{"formula": "Au2Ga", "sg": "Cmc2_1", "xc": "DFT (r2SCAN)", "real permittivity ε′ at 633 nm": -23, "ε″(633 nm)": 32}
{"formula": "TaWS4", "sg": "Amm2", "xc": "r²SCAN+rVV10", "real permittivity ε′ at 633 nm": 9.7, "ε″(633 nm)": 0.54}
{"formula": "Mo2Ir5Pd", "sg": "Amm2", "xc": "DFT (r2SCAN)", "real permittivity ε′ at 633 nm": 10, "ε″(633 nm)": 43}
{"formula": "Ba2Pd6AlP", "sg": "R-3m", "xc": "DFT (r2SCAN)", "real permittivity ε′ at 633 nm": 2.9, "ε″(633 nm)": 16}
{"formula": "ZrTi4Co5", "sg": "P4/mmm", "xc": "DFT (r2SCAN)", "real permittivity ε′ at 633 nm": 12, "ε″(633 nm)": 19}
{"formula": "La3RuIn", "sg": "P2_1/m", "xc": "DFT (r2SCAN)", "real permittivity ε′ at 633 nm": 0.34, "ε″(633 nm)": 23}
{"formula": "Bi2AsS", "sg": "R-3m", "xc": "r²SCAN+rVV10", "real permittivity ε′ at 633 nm": -28, "ε″(633 nm)": 54}
{"formula": "BaAu2GaAl", "sg": "P4/nmm", "xc": "DFT (r2SCAN)", "real permittivity ε′ at 633 nm": -16, "ε″(633 nm)": 18}
{"formula": "Rh2ZrAl", "sg": "Fm-3m", "xc": "DFT (r2SCAN)", "real permittivity ε′ at 633 nm": 2.8, "ε″(633 nm)": 15}
{"formula": "Mg5Pd6Au", "sg": "Immm", "xc": "DFT (r2SCAN)", "real permittivity ε′ at 633 nm": -8.2, "ε″(633 nm)": 12}
{"formula": "CrNi6Ga", "sg": "P4/mmm", "xc": "DFT (r2SCAN)", "real permittivity ε′ at 633 nm": -15, "ε″(633 nm)": 33}
{"formula": "SrAu4ZnIn", "sg": "I-4m2", "xc": "DFT (r2SCAN)", "real permittivity ε′ at 633 nm": -13, "ε″(633 nm)": 21}
{"formula": "ScMgPd4Sn2", "sg": "R-3m", "xc": "DFT (r2SCAN)", "real permittivity ε′ at 633 nm": 1.9, "ε″(633 nm)": 12}
{"formula": "Y3Al4", "sg": "Immm", "xc": "DFT (r2SCAN)", "real permittivity ε′ at 633 nm": -0.54, "ε″(633 nm)": 16}
{"formula": "Ba4ONF2", "sg": "P2/m", "xc": "DFT (r2SCAN)", "real permittivity ε′ at 633 nm": 1.7, "ε″(633 nm)": 0.64}
{"formula": "PdZr6N4", "sg": "Cmcm", "xc": "DFT (r2SCAN)", "real permittivity ε′ at 633 nm": -6.1, "ε″(633 nm)": 18}